{"formula": "Zr₃Si(120) surface", "sg": "P4₂/n", "xc": "r2SCAN meta-GGA", "E_surf [J/m^2]": 1.86}
{"formula": "InAl₂Sb₃(201) surface", "sg": "P4̄m2", "xc": "r2SCAN+rVV10", "remark": "may be polar", "E_surf [J/m^2]": 0.76}
{"formula": "Ga4SbAs3", "sg": "P-43m", "case": "(100) surface, ending in half a plane of As over 2 Ga", "xc": "r2SCAN+rVV10", "E_surf [J/m^2]": 1.08}
{"formula": "Cs₄SnO₄(010) surface", "sg": "C2/c", "xc": "r2SCAN meta-GGA", "E_surf [J/m^2]": 0.26}
{"formula": "Th3Si2", "sg": "P4/mbm", "case": "(201) surface", "xc": "r2SCAN meta-GGA", "E_surf [J/m^2]": 1.31}
{"formula": "Cs2LiVO4", "sg": "Cmc21", "case": "(010) surface", "xc": "r2SCAN meta-GGA", "E_surf [J/m^2]": 0.16}
{"formula": "Rh₃Cu₄(110) surface", "sg": "I4/mmm", "case": "9.4 Å slab", "xc": "SCAN+rVV10", "remark": "doubtful: it includes the strain energy of another functional's geometry", "E_surf [J/m^2]": 2.48}
{"formula": "Ti4Mn2InAl", "sg": "P-4m2", "case": "(112) surface", "xc": "r2SCAN meta-GGA", "E_surf [J/m^2]": 1.81}
{"formula": "Ti6Si2B", "sg": "P-62m", "case": "(21-30) surface", "xc": "r2SCAN meta-GGA", "E_surf [J/m^2]": 2.52}
{"formula": "Ni₅As₃(312̄) surface", "sg": "C2/c", "case": "without spin polarization", "xc": "r2SCAN meta-GGA", "remark": "perhaps lowered by a distortion", "E_surf [J/m^2]": 0.81}
{"formula": "SrNi₂Si₂N(213) surface", "sg": "I4/mmm", "case": "without spin polarization", "xc": "r2SCAN meta-GGA", "E_surf [J/m^2]": 1.52}
{"formula": "YFeSi(001) surface", "sg": "P4/nmm", "case": "outermost layer Y, subsurface Si", "xc": "r2SCAN meta-GGA", "E_surf [J/m^2]": 0.83}
{"formula": "SrGa₂(P₂O₇)₂(112) surface", "sg": "P1̄", "case": "outermost layer half a layer of O, subsurface O", "xc": "r2SCAN meta-GGA", "E_surf [J/m^2]": 0.82}
{"formula": "Sr₂₁In₈Pb₇(110) surface", "sg": "Fm3̄m", "case": "outermost layer Sr, subsurface 2 Pb, 2 Sr and 4 Sr", "xc": "r2SCAN meta-GGA", "E_surf [J/m^2]": 0.62}
{"formula": "zinc titanium nitride(120) surface", "sg": "Pna2₁", "xc": "r2SCAN meta-GGA", "E_surf [J/m^2]": 1.75}
{"formula": "ordered Zr₀.₅Ti₀.₅Sb(001) surface", "sg": "P2₁", "case": "11.0 Å slab", "xc": "PET-OMat-S (machine-learned potential)", "E_surf [J/m^2]": 1.34}